First-principles data

According to DFT (PBEsol), the (10-10) surface of Mg3PdGa2Al3 (P-62m) (5.9 Å film) has a surface energy per unit area of 1.06 J m⁻².
According to DFT (r2SCAN), the (100) surface plane of ZrCr₂ (I4₁/amd) has a surface energy per unit area of 2.01 J m⁻².